First-principles data

Task: estimate the r2SCAN and r2SCAN+rVV10 result for Tl2Se3 [C2/c] (remark: has imaginary modes).
Answer: clamped-ion dielectric permittivity ε(∞) 13.8, n 3.71, birefringence δ 0.791, sub-bandgap reflectance 0.331, electronic polarizability αe 26.7 Å³ per formula unit and highest polar LO phonon frequency 155 cm-1

Q: What does r2SCAN and HSE06 give for monoclinic AlCuBa₂F₉ [P2₁, No. 4] (remark: has imaginary modes)?
A: The clamped-ion dielectric permittivity ε(∞) is 2.27, the n is 1.51, the birefringence δ is 0.014, the sub-bandgap reflectance is 0.041, the electronic polarizability αe is 12.9 Å³ per formula unit and the highest polar LO phonon frequency is 701 cm-1.